zirconium aluminum carbide (Zr4AlC2) in Cmcm, no. 63, O in an interstitial position; DFT-r2SCAN; E_bind (single O interstitial) 4.59 eV; volume occupied by a single inserted O atom 7.6 Å^3; O-induced change in net cell magnetic moment (one atom added) 0.00 μB